{"formula": "PtTaSi", "sg": "F-43m, no. 216", "xc": "PBE", "cell volume [Å³]": 216.1, "number of formula units Z": 4}
{"formula": "Li5HCl4", "sg": "I4/mmm, no. 139", "xc": "PET-MAD-S 1.6 (machine-learned potential)", "cell volume (Z = 2) [Å³]": 313.7}
{"formula": "CuNaRbAs", "sg": "P21/m, no. 11", "xc": "PBEsol", "cell volume [Å³]": 212.4, "number of formula units Z": 2}
{"formula": "CdHg4Se2Te3", "sg": "R3m, no. 160", "xc": "Stillinger-Weber (force field)", "cell volume (hexagonal axes, 30 atoms) [Å³]": 939.9, "volume per atom [Å³]": 31.33}
{"formula": "Ti8CN3", "sg": "P2/m, no. 10", "xc": "r2SCAN", "cell volume [Å³]": 150.3, "number of formula units Z": 1}
{"formula": "AlIn2P3", "sg": "Cm, no. 8", "xc": "HSE06", "cell volume (24 atoms) [Å³]": 570.6}
{"formula": "SnTi2", "sg": "P63/mmc, no. 194", "xc": "r2SCAN", "cell volume [Å³]": 108.9, "number of atoms in the cell": 6}
{"formula": "Cu7Bi2S7", "sg": "P3m1, no. 156", "xc": "r2SCAN", "cell volume [Å³]": 297.6, "number of formula units Z": 1}
{"formula": "Pb2NbO8Se2Cl", "sg": "P21, no. 4", "xc": "HSE06+D3", "cell volume [Å³]": 451.1, "number of atoms in the cell": 28, "volume per atom [Å³]": 16.11}
{"formula": "MoW4TaN6", "sg": "P-6m2, no. 187", "xc": "PBEsol", "cell volume (Z = 1) [Å³]": 122.0}
{"formula": "Tl2PdCl6", "sg": "Fm-3m, no. 225", "xc": "r2SCAN+SOC", "cell volume [Å³]": 942.7, "number of formula units Z": 4}
{"formula": "Ta2Nb5", "sg": "R-3m, no. 166", "xc": "r2SCAN", "cell volume (hexagonal axes, 21 atoms) [Å³]": 378.5}